With rVV10, we obtain for a freestanding sheet of VZr₂Se₆ in R3̄ (1L nanosheet) a cleavage energy of 0.4 J/m2.